Simulation summary

Fm-3m TiC(100) on Fm-3m Rb2O(100) | r2SCAN+rVV10 with HSE06 band edges (remark: this method failed a lab check: a barrier's change between two metals on one substrate) | n-type SBH 2.12 eV | p-type SBH 0.631 eV
tetragonal Rh5CrMg2B2(110) surface in P4/mbm, outermost layer half a plane of Cr, subsurface MgRh2 | DFT-r2SCAN | magnetic moment within the atomic spheres of the uppermost Cr atoms 3.69 μB
trigonal GaLi4Br5 in P3m1 | DFT-HSE06 | calculated lowest direct bandgap 3.16 eV | calculated energy gap including spin-orbit interaction 2.85 eV
BF3 in P212121 | r2SCAN+rVV10 | heat of formation -3.02 eV/atom